DFT results

Calculations on the 121Sb Mössbauer spectrum of PtSbTe4 [P2/m] with r2SCAN+rVV10 yield a δ(Sb) relative to InSb of -4.11 mm/s, an electric quadrupole interaction parameter eQV_zz for antimony of -3.08 mm/s, an electric field gradient V_zz at Sb of 7.02 ×10²¹ V/m² and an EFG asymmetry parameter η at the Sb site of 0.78.
Calculations on Ca2Fe3IrSi4 [P1] (double counting: fixed, bands: r2scan, kelvin: 600) with r2SCAN+DMFT at 600 K with a fixed double counting, paramagnetic yield a paramagnetic DMFT band gap of 0.0 eV, a largest screened local moment along one axis from paramagnetic DMFT of 0.89 Bohr magnetons and a maximum instantaneous local moment along a single axis (DMFT) of 1.89 Bohr magnetons.
Calculations on MoAl3 [C2/m] with r2SCAN meta-GGA yield a 400–700 nm absorption cross section per volume of a sphere in water in the small-particle limit of 6.3 μm²/μm³ and a 700–1350 nm absorption cross section per volume of a sphere in water in the small-particle limit of 2.0 μm²/μm³.
With HISS, we obtain for the mercury rhodium fluoride HgRhF6 [R-3] an average volume per atom of 15.2 Å3/atom.